Calculated properties

According to r2SCAN+rVV10, Tl3BiCl6 (P42/m) has a mean Bader basin volume (Tl) of 30.1 Å³, a mean Bader basin volume (Bi) of 19.7 Å³ and a mean Bader basin volume (Cl) of 30.0 Å³.
According to r2SCAN+U, Ni6(P3O10)(P2O7)2 (#11) has a density of 3.82 g/cm³, an energy above competing phases of 29 meV/atom and a states at Fermi level of 0.27 per eV per atom.
At the DFT (r2SCAN) level, Y2NiPdAl4 (Amm2) shows a states at the Fermi level per eV per atom of its element (Y 4d) of 0.64, a states at the Fermi level per eV per atom of its element (Ni 3d) of 0.26, a states at the Fermi level per eV per atom of its element (Pd 4d) of 0.10 and a states at the Fermi level per eV per atom of its element (Al 3p) of 0.27.
At the r2SCAN + spin-orbit coupling level, Sr2SnS4 (Ama2) shows a valence spin splitting of 0.00 meV and a conduction spin splitting of 0.00 meV.
According to DFT-PBEsol, CaIrSn (#129) (at 3 GPa) has a volume of 21.7 Å³/atom.
At the PET-OMat-S+D3(BJ) (machine-learned potential) level, Ba4BiI5 (#71) shows a volume of 48.3 Å³/atom.
At the r2SCAN+rVV10 level, K2AuBi (#63) shows a bulk over shear modulus of 2.26, a longitudinal sound speed of 2.25 km/s, a transverse sound speed of 1.19 km/s, a mean sound speed of 1.33 km/s, a Debye temperature of 122 K and a minimum lattice thermal conductivity of 0.24 W/(m K).
According to DFT (r2SCAN), LaRuBN (#129) has a field gradient Vzz (La) of -4.06 ×10²¹ V/m², a field gradient's asymmetry (La) of 0.00, a quadrupole coupling size (La) of 20.2 MHz, a highest NQR line (La) of 4.34 MHz, a field gradient Vzz (Ru) of 9.14 ×10²¹ V/m² and a field gradient's asymmetry (Ru) of 0.00.
According to r2SCAN+SOC, Zr-site Ta in ordered Hf1.5Zr0.5BiP (#156) (1 in 4) (remark: doubtful: it includes the strain energy of another functional's geometry) has a substitution energy of 1.83 eV.
According to r2SCAN shifted to the HSE06 gap, Fr2ThF6 (#189) has a refractive index at 589 nm (across c) of 1.59 and a refractive index at 589 nm (along c) of 1.61.
According to r2SCAN+rVV10 with HSE06 band edges, ordered LiBaSb0.5As0.5 (#187) (remark: only lower bounds) has a n type limit below conduction band of -0.23 eV.
At the r2SCAN with HSE06 band edges level, Ga on Sr's site in Sr3GaN3 (P63/m) (remark: further charges may be stable) shows a unpaired electrons (charge +1) of 0.00 and a unpaired electrons (charge 0) of 1.
According to r2SCAN with HSE06 band edges, O-site C in La2AgP2O (#12) (remark: further charges may be stable) has a unpaired electrons (charge -1) of 1 and a unpaired electrons (charge -2) of 0.00.
At the DFT (r2SCAN) level, ordered SrIn0.2Ga0.8 (#123) shows a plasma frequency of 1.68 eV, a rms Fermi velocity of 3.62 ×10⁵ m/s, a resistivity times mean free path of 72.1 ×10⁻¹⁶ Ω m², a lowest plasma frequency of 1.31 eV, a highest plasma frequency of 1.83 eV and a resistivity times mean free path along best axis of 62.8 ×10⁻¹⁶ Ω m².
At the r2SCAN+rVV10 level, bcc tungsten(110)/orthorhombic Zr3AlN(001) shows a work of separation of 4.27 J/m², a shortest distance across of 2.60 Å and a contact potential of 1.08 eV.
At the r2SCAN and r2SCAN+rVV10 level, Ag(C8H6ON4S)(PF6) (#8) shows a largest electrons' part of the Pockels coefficient of 12.4 pm/V.